DFT results

formula & symmetry & method & remark & total spin moment [μB per formula unit] \\
\hline
Cr$_3$Te$_2$Se$_2$ & C2/m & HSE & other calculations of this phase find no net moment & 10.00 \\
BaVS$_3$ & Cmc2$_1$ & OFR2 & other calculations of this phase find no net moment & 0.70 \\
Hf4TlC3Bi & P21/m & GGA-PBEsol & - & 0.00 \\
Ca$_3$EuCl$_4$F$_4$ & P4mm & r²SCAN & - & 7.00 \\
Th$_2$SbP & R$\bar{3}$m & r²SCAN & - & 0.00 \\
VBrCl & Cm & HSE & - & 0.00 \\
AuGaTe$_2$ & Ibam & HSE & - & 0.00 \\
PuAl4 & I4/mmm & r²SCAN & - & 0.00 \\
HfRuN2 & P4/mmm & HSE & doubtful: the k-mesh, or the interpolation on it, may be too coarse & 0.38 \\
K4La3US8 & R-3m, no. 166 & r2SCAN+rVV10 & - & 0.00 \\
MnCoS & P4/nmm & GGA-PBEsol & another spin order may be lower & 3.92 \\
CuNiO2 & I41/amd & r2SCAN+U & - & 0.00 \\
MgZnSe$_2$ & Pmn2$_1$ & r2SCAN+rVV10 & - & 0.00 \\
Y$_5$Ge & Pnma & r²SCAN & - & 2.63 \\
FeAl$_2$O$_4$ & Fd$\bar{3}$m & AM05 & in its own antiferromagnetic order & 0.00 \\
CaVSe$_3$ & Pnma & r2SCAN+rVV10 & another spin order may be lower & 1.02 \\
Cu$_2$Be$_2$GeO$_5$ & Ibam & r²SCAN & - & 0.00 \\
MnRhAs & P$\bar{6}$2m & GGA-PBE & - & 3.23 \\
V3RhC & C2/m & r²SCAN & - & 0.00 \\
VSnTe$_4$ & P2/m & LDA & - & 0.00 \\
Mg$_2$NbN$_3$ & Cmc2$_1$ & HSE & - & 0.00 \\
Co$_2$Ir$_7$Al$_{10}$ & R$\bar{3}$m & r²SCAN & - & 0.00 \\
Zr$_4$MoC$_4$N & P6$_3$/mmc & r²SCAN & - & 0.00 \\
NbMoO$_5$(OH) & Pc & r²SCAN & - & 0.00 \\